Q: What does r2SCAN meta-GGA give for Ca3LaAu4 in Im-3m?
A: The volume of the unit cell is 388.8 Å³, the number of formula units Z is 2 and the volume per atom is 24.30 Å³.

Task: estimate the OFR2 result for Pt5Cu in P4/mmm.
Answer: volume of the unit cell (6 atoms) 87.07 Å³

Q: What does MACE-MPA-0 (machine-learned potential) give for NbW2Mo2 in C2/m?
A: The volume of the unit cell is 163.0 Å³ and the number of atoms in the cell is 10.

Q: What does PET-OMAD-S (machine-learned potential) give for Al5PAs4 in I-4?
A: The volume of the unit cell is 447.4 Å³ and the number of formula units Z is 2.